Compound, Space group, Method, Result
SrMnSb2, P4/nmm, r2SCAN+rVV10, Im ε_inter at ħω = 3 eV 9.6; Im ε_inter at ħω = 5 eV 8.1
LiSc2Ir, Fm-3m, r²SCAN, Im ε_inter at ħω = 3 eV 13; Im ε_inter at ħω = 5 eV 11
Fe4Rh, I4/mmm, r²SCAN, Im ε_inter at ħω = 0.5 eV 38; Im ε_inter at ħω = 0.75 eV 33; Im ε_inter at ħω = 1 eV 33; Im ε_inter at ħω = 1.25 eV 28; Im ε_inter at ħω = 1.5 eV 23; Im ε_inter at ħω = 2 eV 22
MgTiRhZn, P4mm, r²SCAN, Im ε_inter at ħω = 3 eV 20; Im ε_inter at ħω = 5 eV 9.1
Ti3AgC, Cmcm, r²SCAN, Im ε_inter at ħω = 3 eV 11; Im ε_inter at ħω = 5 eV 9.0
Sr2Pt3InSi4, P-4m2, r²SCAN, Im ε_inter at ħω = 3 eV 11; Im ε_inter at ħω = 5 eV 7.8
Sr2IrCu3Ga4, P-4m2, r²SCAN, Im ε_inter at ħω = 0.5 eV 78; Im ε_inter at ħω = 0.75 eV 56; Im ε_inter at ħω = 1 eV 39; Im ε_inter at ħω = 1.25 eV 31; Im ε_inter at ħω = 1.5 eV 24; Im ε_inter at ħω = 2 eV 12
LaMgGa, P-62m, r²SCAN, Im ε_inter at ħω = 0.5 eV 28; Im ε_inter at ħω = 0.75 eV 40; Im ε_inter at ħω = 1 eV 38; Im ε_inter at ħω = 1.25 eV 41; Im ε_inter at ħω = 1.5 eV 34; Im ε_inter at ħω = 2 eV 28
V3Fe4Ga, R-3m, r²SCAN, Im ε_inter at ħω = 0.5 eV 71; Im ε_inter at ħω = 0.75 eV 53; Im ε_inter at ħω = 1 eV 51; Im ε_inter at ħω = 1.25 eV 34; Im ε_inter at ħω = 1.5 eV 28; Im ε_inter at ħω = 2 eV 19
Rh4Pt5Zn, P4/mmm, r²SCAN, Im ε_inter at ħω = 3 eV 13; Im ε_inter at ħω = 5 eV 4.7
CePd2Ge2, I4/mmm, r²SCAN, Im ε_inter at ħω = 0.5 eV 59; Im ε_inter at ħω = 0.75 eV 52; Im ε_inter at ħω = 1 eV 26; Im ε_inter at ħω = 1.25 eV 18; Im ε_inter at ħω = 1.5 eV 18; Im ε_inter at ħω = 2 eV 11
Y3PtGe3, C2/m, r²SCAN, Im ε_inter at ħω = 3 eV 15; Im ε_inter at ħω = 5 eV 9.4
V4Mo5, C2/m, r²SCAN, Im ε_inter at ħω = 3 eV 22; Im ε_inter at ħω = 5 eV 16
SrRh, P63/mmc, r²SCAN, Im ε_inter at ħω = 3 eV 9.4; Im ε_inter at ħω = 5 eV 4.1
Sc6PS5, C2/m, r²SCAN, Im ε_inter at ħω = 3 eV 1.1; Im ε_inter at ħω = 5 eV 6.2
BaIn2Ga2, I4/mmm, r²SCAN, Im ε_inter at ħω = 3 eV 17; Im ε_inter at ħω = 5 eV 4.6
Fe2Al3, I4/mmm, r²SCAN, Im ε_inter at ħω = 3 eV 13; Im ε_inter at ħω = 5 eV 15
Pd2Au5In4, P2/m, r²SCAN, Im ε_inter at ħω = 0.5 eV 87; Im ε_inter at ħω = 0.75 eV 102; Im ε_inter at ħω = 1 eV 63; Im ε_inter at ħω = 1.25 eV 43; Im ε_inter at ħω = 1.5 eV 30; Im ε_inter at ħω = 2 eV 14
Mg7Pd2Ga2, C2/m, r²SCAN, Im ε_inter at ħω = 3 eV 8.7; Im ε_inter at ħω = 5 eV 3.3
LaRhAl6, P4/mmm, r²SCAN, Im ε_inter at ħω = 0.5 eV 57; Im ε_inter at ħω = 0.75 eV 53; Im ε_inter at ħω = 1 eV 36; Im ε_inter at ħω = 1.25 eV 26; Im ε_inter at ħω = 1.5 eV 25; Im ε_inter at ħω = 2 eV 21
LaNiRhSbAs, P4/nmm, r²SCAN, Im ε_inter at ħω = 0.5 eV 39; Im ε_inter at ħω = 0.75 eV 51; Im ε_inter at ħω = 1 eV 37; Im ε_inter at ħω = 1.25 eV 25; Im ε_inter at ħω = 1.5 eV 19; Im ε_inter at ħω = 2 eV 18
MnCo3, I4/mmm, r²SCAN, Im ε_inter at ħω = 0.5 eV 58; Im ε_inter at ħω = 0.75 eV 51; Im ε_inter at ħω = 1 eV 41; Im ε_inter at ħω = 1.25 eV 31; Im ε_inter at ħω = 1.5 eV 28; Im ε_inter at ħω = 2 eV 21
W2RuIr, Pmma, r²SCAN, Im ε_inter at ħω = 3 eV 24; Im ε_inter at ħω = 5 eV 16
PaIrPd2, P4/mmm, r²SCAN, Im ε_inter at ħω = 3 eV 21; Im ε_inter at ħω = 5 eV 13